Computed values

BiRhO3 in Cmcm, No. 63 by DFT (r2SCAN) -> E above hull 1 meV per atom, cohesive energy 4.35 eV/atom, mass density 9.81 g/cm³, E_form (SOC) -1.014 eV/atom
C18H14FNO3S in P-1 by r²SCAN+rVV10 -> E above hull 268 meV per atom, cohesive energy 5.14 eV/atom, mass density 1.51 g/cm³
Li4P2O7 (tetralithium diphosphate) in P21/c, No. 14 by DFT (r2SCAN) -> E above hull 0.0 meV per atom, cohesive energy 5.08 eV/atom, mass density 2.37 g/cm³
Cu3Zn3Te2O12 in I213, No. 199 by DFT (r2SCAN) -> E above hull 26 meV per atom, cohesive energy 3.89 eV/atom, mass density 6.28 g/cm³, E_form (SOC) -1.142 eV/atom
C22H28I4N4O2PtS2 in P-1, No. 2 by r²SCAN+rVV10 -> E above hull 187 meV per atom, cohesive energy 4.58 eV/atom, mass density 2.57 g/cm³, E_form (SOC) -0.164 eV/atom
KPbScCl6 in P-31c, No. 163 by r²SCAN+rVV10 -> E above hull 28 meV per atom, cohesive energy 3.90 eV/atom, mass density 3.10 g/cm³, E_form (SOC) -2.071 eV/atom
SrCeCuSeS2 in Cmcm, No. 63 by DFT (r2SCAN) -> E above hull 14 meV per atom, cohesive energy 4.89 eV/atom, mass density 4.85 g/cm³
CsCuHgF6 in Imma by DFT (r2SCAN) -> E above hull 0.0 meV per atom, cohesive energy 3.17 eV/atom, mass density 5.73 g/cm³, E_form (SOC) -2.020 eV/atom